Simulation summary

Within Boltzmann equation in the hybrid HSE06, CuInSeS (Cc) (temperature: 300) is found to have a mean lattice thermal conductivity at 300 K by the Boltzmann equation in HSE06 of 6.02 W/(m K), a lattice thermal conductivity in HSE06 at 300 K in the worst direction of 5.59 W/(m K), a ratio of the lattice thermal conductivity in HSE06 at 300 K in the best direction to that in the worst of 1.21, a mean width of the phonons, as a share of their frequency, in HSE06 at 300 K of 3.0 % and a share of the lattice thermal conductivity that is tunnelling between modes at 300 K by the Boltzmann equation in HSE06 of 1.78 %.
Within Boltzmann equation in the hybrid HSE06, Al₃CuAs₂Se₂ (P-4m2) (temperature: 300) is found to have a mean lattice thermal conductivity at 300 K by the Boltzmann equation in HSE06 of 9.46 W/(m K), a lattice thermal conductivity in its worst direction at 300 K by the Boltzmann equation in HSE06 of 5.25 W/(m K), a ratio of the best direction's lattice thermal conductivity to the worst's at 300 K by the Boltzmann equation in HSE06 of 2.20, a mean width of the phonons, as a share of their frequency, at 300 K by the Boltzmann equation in HSE06 of 1.16 % and a share of the lattice thermal conductivity that is tunnelling between modes at 300 K by the Boltzmann equation in HSE06 of 0.86 %.
Y₂O₂Se (P-3m1) (temperature: 300) was studied in Boltzmann equation in the hybrid HSE06, where its mean lattice thermal conductivity at 300 K by the Boltzmann equation in HSE06 equals 14.12 W/(m K), its lattice thermal conductivity in its worst direction at 300 K by the Boltzmann equation in HSE06 equals 12.87 W/(m K), its ratio of the best direction's lattice thermal conductivity to the worst's at 300 K by the Boltzmann equation in HSE06 equals 1.15, its mean width of the phonons, as a share of their frequency, at 300 K by the Boltzmann equation in HSE06 equals 1.22 % and its share of the lattice thermal conductivity that is tunnelling between modes at 300 K by the Boltzmann equation in HSE06 equals 0.95 %.
V₂ScO₆ (Cm) (temperature: 300) was studied in Boltzmann equation in the hybrid HSE06 (remark: without scattering by spins), where its mean lattice thermal conductivity at 300 K by the Boltzmann equation in HSE06 equals 2.76 W/(m K), its lattice thermal conductivity in its worst direction at 300 K by the Boltzmann equation in HSE06 equals 1.74 W/(m K) and its ratio of the best direction's lattice thermal conductivity to the worst's at 300 K by the Boltzmann equation in HSE06 equals 2.00.
Within Boltzmann equation in the hybrid HSE06, ScRbO₂ (P6₃/mmc) (temperature: 300) is found to have a mean lattice thermal conductivity at 300 K by the Boltzmann equation in HSE06 of 8.50 W/(m K), a lattice thermal conductivity in HSE06 at 300 K in the worst direction of 6.66 W/(m K), a ratio of the lattice thermal conductivity in HSE06 at 300 K in the best direction to that in the worst of 1.4, a mean width of the phonons, as a share of their frequency, in HSE06 at 300 K of 2.6 % and a share of the lattice thermal conductivity that is tunnelling between modes at 300 K by the Boltzmann equation in HSE06 of 2.54 %.